DFT results

Crystal & Space group & Method & Result \\
\hline
Sc2OCl3 & C2/m & r2SCAN+rVV10 & number of 3d electrons per scandium atom in filled states 1.4; normalized first moment of the occupied Sc 3d projected density of states about the VBM -4.38 eV; number of 2p electrons per oxygen atom in filled states 4.9; normalized first moment of the occupied O 2p projected density of states about the VBM -6.06 eV; number of 3p electrons per chlorine atom in filled states 5.4; normalized first moment of the occupied Cl 3p projected density of states about the VBM -5.23 eV \\
Sr2RhPaO6 & Fm-3m & DFT (r2SCAN) & number of 4d electrons per rhodium atom in filled states 7.2; normalized first moment of the occupied Rh 4d projected density of states about the VBM -2.44 eV; number of 6d electrons per protactinium atom in filled states 1.9; normalized first moment of the occupied Pa 6d projected density of states about the VBM -4.78 eV; number of 5f electrons per protactinium atom in filled states 1.7; normalized first moment of the occupied Pa 5f projected density of states about the VBM -3.44 eV \\
AuRhSb6 & C2/m & r2SCAN+rVV10 & number of 5p electrons per antimony atom in filled states 3.2; Sb 5p-band center vs. E_F (occupied states) -3.66 eV \\
Zr6RuGe2 & P-62m & DFT (r2SCAN) & number of 4p electrons per germanium atom in filled states 3.1; Ge 4p-band center vs. E_F (occupied states) -2.65 eV \\